Computed values

We ran r2SCAN with HSE06 band edges on the Ge_{P} defect in skutterudite cobalt triphosphide (growth conditions most conducive to defect formation) and found that its formation energy with Fermi level at valence band top (charge 0) is 0.07 eV and its formation energy with Fermi level at valence band top (charge -1) is 0.08 eV.
We ran r2SCAN with HSE06 band edges on Ga on Si's site in Os2Si3 [Pbcn] (site 8d at 0.13 0.4 0.4, in the growth that favours it most) and found that its formation energy with Fermi level at valence band top (charge 0) is 0.87 eV and its formation energy with Fermi level at valence band top (charge -1) is 0.87 eV.
When the V_{As} defect in wurtzite gallium arsenide (growth conditions most conducive to defect formation) is calculated with r2SCAN with HSE06 band edges (remark: further charges may be stable), the formation energy with Fermi level at valence band top (charge +2) is 2.52 eV, the formation energy with Fermi level at valence band top (charge +1) is 2.20 eV, the formation energy with Fermi level at valence band top (charge 0) is 2.85 eV, the formation energy with Fermi level at valence band top (charge -1) is 3.38 eV, the formation energy with Fermi level at valence band top (charge -2) is 4.32 eV and the formation energy with Fermi level at valence band top (charge -3) is 4.97 eV.
When Co vacancy in half-Heusler TiCoSb [F-43m] (in the growth that favours it most) is calculated with r2SCAN with HSE06 band edges, the formation energy with Fermi level at valence band top (charge +3) is 0.57 eV, the formation energy with Fermi level at valence band top (charge +2) is 0.32 eV, the formation energy with Fermi level at valence band top (charge +1) is 0.12 eV and the formation energy with Fermi level at valence band top (charge -1) is 2.44 eV.